ZrNiAs (Pnma) by PBEsol → unit cell volume 179.8 Å³, number of atoms in the cell 12
rhombohedral Ga2AlB2P5 (No. 160) by r2SCAN → unit cell volume (hexagonal axes) 1007 Å³, number of atoms in the cell 60, volume per atom 16.78 Å³
Cd3ZnTe2Se2 (Cmm2) by PET-OMat-S (machine-learned potential) → cell volume (16 atoms) 501.0 Å³, volume per atom 31.32 Å³
rhombohedral Pd3Tl2SeS (No. 160) by r2SCAN → cell volume V (hexagonal axes, Z = 3) 434.9 Å³
Ni2MnSi (I-4m2) by r2SCAN → volume of the unit cell 90.56 Å³, number of formula units Z 2
trigonal Ni2C (No. 164) by r2SCAN → cell volume 357.5 Å³, number of atoms in the cell 36
HfZrS3 (C2/m) by PET-MAD-S 1.6 (machine-learned potential) → unit cell volume 401.5 Å³, number of formula units Z 4
D019 V3Sn (P63/mmc) by PET-MAD-S 1.6 (machine-learned potential) → unit cell volume 123.4 Å³, number of formula units Z 2